First-principles data

Task: estimate the Meep, on PBEsol result for intermetallic Ba₈In₂Ga (space group C2/m, No. 12) (gap: HSE06, wavelength: 193, period: 100, width: 30, height: 150).
Answer: wire-grid extinction ratio at 193 nm -2.9 dB and wire-grid transmittance at 193 nm 10 %

Q: What does Meep, on r²SCAN with the gap of HSE06 give for the sodium platinum sulfide NaPt₂S₃ (space group P3̄m1, No. 164)?
A: The wire-grid extinction ratio at 193 nm is 45.3 dB and the wire-grid transmittance at 193 nm is 27 %.

Q: What does Meep, on r²SCAN give for intermetallic Mg₅Ag₄Bi (space group P4/mmm, No. 123)?
A: The wire-grid extinction ratio at 193 nm is 3.1 dB and the wire-grid transmittance at 193 nm is 20 %.

Task: estimate the Meep, on r²SCAN with the gap of HSE06 result for Ba2YNbO6 (space group I4/m).
Answer: wire-grid extinction ratio at 193 nm 44.5 dB and wire-grid transmittance at 193 nm 27 %

Q: What does Meep, on r²SCAN+U with the gap of HSE06 give for SrAg2MnV2O8 (space group C2/c)?
A: The wire-grid extinction ratio at 193 nm is 31.6 dB and the wire-grid transmittance at 193 nm is 30 %.